DFT results

Ti3Pt5 in P4/mmm / PBEsol / unit-cell volume 122.7 Å³ / number of formula units Z 1 / volume per atom 15.34 Å³
Ga₂CuPt₄La in R3̄m / r2SCAN / unit-cell volume (hexagonal axes) 418.7 Å³ / number of atoms in the cell 24 / volume per atom 17.45 Å³
NaY4GaS4 in I4/m / PBEsol / unit-cell volume 432.4 Å³ / number of formula units Z 2
ordered Ba₀.₅Ca₀.₅Se₃ in Amm2 / PBEsol / unit-cell volume (16 atoms) 470.1 Å³
Al₂In in I4/mmm / HSE06 (remark: doubtful: it relaxed to a cell whose proportions differ from the given one's by over 8%) / unit-cell volume 118.8 Å³ / number of formula units Z 2 / volume per atom 19.80 Å³
PdPtCuHf in Pmmm / SevenNet-l3i5 (machine-learned potential) / unit-cell volume (Z = 1) 62.75 Å³
Sc₂Sr₃O₅Cl₂ in I4/mmm / r2SCAN / unit-cell volume 399.1 Å³ / number of formula units Z 2
Mg₃Se₂S in P3̄m1 / r2SCAN / unit-cell volume 117.1 Å³ / number of formula units Z 1